Computed values

compound & symmetry & method & result \\
\hline
beta-cristobalite-type germanium(IV) oxide & I4̄2d & DFT (PBEsol) & volume of the unit cell 193.2 Å³; number of formula units Z 4 \\
Ga₅NSb₄ & Imm2 & DFT (PBE) & volume of the unit cell (Z = 2) 510.3 Å³ \\
CuAu-ordered Ga2AsSb & P-4m2 & MACE-MPA-0 (machine-learned potential) & volume of the unit cell 106.9 Å³; number of atoms in the cell 4; volume per atom 26.72 Å³ \\
Ag₂LiSb & Fm3̄m & WC & volume of the unit cell 294.6 Å³; number of atoms in the cell 16; volume per atom 18.41 Å³ \\